Computed values

formula  space group  method  result
tetragonal BaCu₉Ge₄  I4/mcm, no. 140  r²SCAN  unit cell volume (56 atoms) 821.5 Å³; volume per atom 14.67 Å³
tetragonal Pd₅Al  P4/mmm, no. 123  PET-OMAD-S (machine-learned potential)  unit cell volume 86.01 Å³; number of formula units Z 1
trigonal LiPdGaH₆  P3̄1c, no. 163  PET-MAD-S 1.6 (machine-learned potential)  unit cell volume 155.4 Å³; number of formula units Z 2
triclinic K₂CdGe₅S₁₂  P1, no. 1  r2SCAN+rVV10  volume of the conventional unit cell 486.4 Å³; number of formula units Z 1